First-principles data

SrVCoP2 (space group I-4m2); r²SCAN; energy above the convex hull: 91 meV/atom; cohesive energy per atom: 4.50 eV atom⁻¹; electronic DOS g(E_F): 0.66 per eV per atom; band value of the electronic specific heat coefficient: 7.75 mJ/(mol K²); mass per unit volume: 4.83 g/cm^3
TlTaS2 (space group P63/mmc); r2SCAN+rVV10; energy above the convex hull: 0.0 meV/atom; cohesive energy per atom: 5.24 eV atom⁻¹; electronic DOS g(E_F): 0.38 per eV per atom; band value of the electronic specific heat coefficient: 3.60 mJ/(mol K²); mass per unit volume: 9.13 g/cm^3; E_form (SOC): -0.999 eV atom⁻¹
PdNi₂Zr₂ (space group P4/mbm, no. 127); r²SCAN; energy above the convex hull: 0.0 meV/atom; cohesive energy per atom: 5.52 eV atom⁻¹; electronic DOS g(E_F): 0.63 per eV per atom; band value of the electronic specific heat coefficient: 7.45 mJ/(mol K²); mass per unit volume: 8.49 g/cm^3
Bi₃Ti₂Zr₃ (space group P6₃/mcm, no. 193); r²SCAN; energy above the convex hull: 74 meV/atom; cohesive energy per atom: 4.48 eV atom⁻¹; electronic DOS g(E_F): 0.87 per eV per atom; band value of the electronic specific heat coefficient: 16.48 mJ/(mol K²); mass per unit volume: 9.35 g/cm^3; E_form (SOC): -0.283 eV atom⁻¹
β-CuPd; r²SCAN; energy above the convex hull: 0.0 meV/atom; cohesive energy per atom: 4.12 eV atom⁻¹; electronic DOS g(E_F): 0.55 per eV per atom; band value of the electronic specific heat coefficient: 2.62 mJ/(mol K²); mass per unit volume: 10.67 g/cm^3
AlTaTiN (space group P-6m2, no. 187); r²SCAN; energy above the convex hull: 99 meV/atom; cohesive energy per atom: 6.29 eV atom⁻¹; electronic DOS g(E_F): 0.39 per eV per atom; band value of the electronic specific heat coefficient: 3.68 mJ/(mol K²); mass per unit volume: 8.35 g/cm^3; E_form (SOC): -1.038 eV atom⁻¹
SnBiBa₂S₅ (space group Cmc2₁, no. 36); r2SCAN+rVV10; energy above the convex hull: 32 meV/atom; cohesive energy per atom: 4.27 eV atom⁻¹; electronic DOS g(E_F): 0.17 per eV per atom; band value of the electronic specific heat coefficient: 3.51 mJ/(mol K²); mass per unit volume: 5.10 g/cm^3; E_form (SOC): -1.361 eV atom⁻¹
BiPd₆Se (space group R-3m, no. 166); r²SCAN; energy above the convex hull: 94 meV/atom; cohesive energy per atom: 3.83 eV atom⁻¹; electronic DOS g(E_F): 0.56 per eV per atom; band value of the electronic specific heat coefficient: 10.64 mJ/(mol K²); mass per unit volume: 11.61 g/cm^3; E_form (SOC): -0.117 eV atom⁻¹
CaYZnIn (space group P4mm); r²SCAN; energy above the convex hull: 40 meV/atom; cohesive energy per atom: 2.99 eV atom⁻¹; electronic DOS g(E_F): 0.42 per eV per atom; band value of the electronic specific heat coefficient: 4.00 mJ/(mol K²); mass per unit volume: 5.06 g/cm^3
TiAu2 (space group I4/mmm); r²SCAN; energy above the convex hull: 0.0 meV/atom; cohesive energy per atom: 4.33 eV atom⁻¹; electronic DOS g(E_F): 0.41 per eV per atom; band value of the electronic specific heat coefficient: 2.94 mJ/(mol K²); mass per unit volume: 14.5 g/cm^3; E_form (SOC): -0.516 eV atom⁻¹
CuRh₂Mg₈ (space group C2/m, no. 12); r²SCAN; energy above the convex hull: 52 meV/atom; cohesive energy per atom: 2.82 eV atom⁻¹; electronic DOS g(E_F): 0.34 per eV per atom; band value of the electronic specific heat coefficient: 8.8 mJ/(mol K²); mass per unit volume: 3.94 g/cm^3
CuYKSe₃ (space group P2₁/m, no. 11); r2SCAN+rVV10; energy above the convex hull: 69 meV/atom; cohesive energy per atom: 4.28 eV atom⁻¹; electronic DOS g(E_F): 0.57 per eV per atom; band value of the electronic specific heat coefficient: 8.10 mJ/(mol K²); mass per unit volume: 4.41 g/cm^3